Calculated properties

Crystal & Symmetry & Method & Remark & Total spin moment [μB/formula unit] \\
\hline
Pt$_6$Fe$_7$ & R$\bar{3}$m, rhombohedral & DFT (r2SCAN) & - & 22.20 \\
CuLi$_3$S$_2$ & P4$_2$/mcm, tetragonal & hybrid DFT (HSE06) & - & 0.00 \\
ZrMnZn3Cu & R3m & rMS-RPBEl & another spin order may be lower & 2.00 \\
In$_3$O$_4$ & C2/m, monoclinic & DFT (r2SCAN) & - & 0.00 \\
RhNiF$_6$ & R$\bar{3}$, rhombohedral & DFT-PBE & - & 3.00 \\
Mg$_3$Y & R$\bar{3}$m, rhombohedral & DFT-PBE & - & 0.00 \\
Y$_4$BaO$_6$ & Cmcm, orthorhombic & DFT (r2SCAN) & - & 0.00 \\
MnAu2Sn & Fm-3m & DFT (LDA) & - & 4.05 \\